First-principles data

| Crystal | Symmetry | System | Method | Remark | Result |
|---|---|---|---|---|---|
| AuNaHPS4 | P1 | - | r²SCAN | - | reciprocal of the direction-averaged inverse hole effective mass 1.917 m₀; highest zone-center phonon frequency of the computed cell 2573 cm^-1 |
| MgAl2Se4 | I422 | - | GGA-PBEsol | - | reciprocal of the direction-averaged inverse hole effective mass 0.673 m₀ |
| lanthanum yttrium selenide LaYSe3 | Fdd2 | - | r2SCAN+D3(BJ) | - | reciprocal of the direction-averaged inverse hole effective mass 0.690 m₀; energy of mixing ΔE_mix (reference states: La2Se3 and Y2Se3, both in space group Fddd) 19.86 meV/atom |
| indium gallium arsenide InGa6As7 | I-4m2 | - | GGA-PBEsol | doubtful: the gap is so narrow that the bands may be inverted | reciprocal of the direction-averaged inverse hole effective mass 0.043 m₀ |
| LiAgTaNbO6 | R3 | - | v2-sregTM | doubtful | reciprocal of the direction-averaged inverse hole effective mass 1.875 m₀ |
| Sr2Ca2Sb2S | I4/mmm | - | rSCAN | - | reciprocal of the direction-averaged inverse hole effective mass 0.393 m₀ |
| ordered Mg0.25Cd0.25Zn0.5S | R3m | - | PBEsol+U | - | reciprocal of the direction-averaged inverse hole effective mass 0.552 m₀ |
| AgGaS2 | R-3m | +0.75% shear strain between [11-20] and [1-100] | r2SCAN+rVV10 | doubtful | reciprocal of the direction-averaged inverse hole effective mass 0.566 m₀ |
| ordered CsCuCdSe0.5S1.5 | Cm | - | r²SCAN | - | reciprocal of the direction-averaged inverse hole effective mass 1.431 m₀; modulus of rigidity (Hill average) 9.08 GPa; Hill-averaged Young's modulus 23.96 GPa; Poisson's ratio (Hill) 0.319; speed of sound (longitudinal, polycrystalline) 2.699 km/s; polycrystalline transverse sound velocity 1.390 km/s |
| Rb2PdF3Cl | Amm2 | - | TASK | doubtful | reciprocal of the direction-averaged inverse hole effective mass 2.507 m₀ |
| ordered Be2Zn0.5Cd0.5Se3 | P1 | - | r²SCAN | - | reciprocal of the direction-averaged inverse hole effective mass 0.382 m₀; highest zone-center phonon frequency of the computed cell 516.4 cm^-1; energy of mixing ΔE_mix (reference states: Be2ZnSe3 and Be2CdSe3, both in space group Cc) 5.605 meV/atom |
| Cu2InBSe4 | I-4 | - | r²SCAN | - | reciprocal of the direction-averaged inverse hole effective mass 0.315 m₀ |
| NaGaS2 | P-3m1 | - | WC | - | reciprocal of the direction-averaged inverse hole effective mass 0.560 m₀; modulus of rigidity (Hill average) 31.48 GPa; Hill-averaged Young's modulus 79.98 GPa; elastic stiffness constant C11 121.0 GPa; elastic stiffness constant C12 46.23 GPa |
| BaMoO4 | Cmcm | - | r²SCAN | doubtful | reciprocal of the direction-averaged inverse hole effective mass 5.713 m₀ |
| lutetium tin lead oxide Lu4Sn3PbO14 | R-3m | - | GGA-PBEsol | - | reciprocal of the direction-averaged inverse hole effective mass 1.093 m₀ |
| ordered Cs0.75K0.25VN2 | P-4m2 | - | mBJ | doubtful | reciprocal of the direction-averaged inverse hole effective mass 0.353 m₀ |
| AuK3Cs2O2Te | P-4m2 | - | LDA | doubtful | reciprocal of the direction-averaged inverse hole effective mass 1.400 m₀ |
| ordered Ba0.5Sr0.5InSnH | Pc | 2/2 superlattice | r²SCAN | - | reciprocal of the direction-averaged inverse hole effective mass 0.085 m₀ |
| barium calcium bismuth bromide BaCaBiBr | R-3m | - | GGA-PBEsol | - | reciprocal of the direction-averaged inverse hole effective mass 1.358 m₀ |
| MnPb2TeO6 | Fm-3m | - | r²SCAN | not the ground state; doubtful | reciprocal of the direction-averaged inverse hole effective mass 0.784 m₀ |
| ordered Mg0.5Cd0.5S | Amm2 | - | r2SCAN-L | doubtful | reciprocal of the direction-averaged inverse hole effective mass 1.108 m₀ |
| FeCuBr2I2 | P1 | +1% (010) biaxial strain | r²SCAN | doubtful | reciprocal of the direction-averaged inverse hole effective mass 1.924 m₀ |
| SiO2 | P2_1/c | - | r²SCAN | doubtful | reciprocal of the direction-averaged inverse hole effective mass 2.903 m₀ |
| sodium lithium gold carbide Na2LiAu3C6 | R32 | - | LDA | - | reciprocal of the direction-averaged inverse hole effective mass 0.917 m₀ |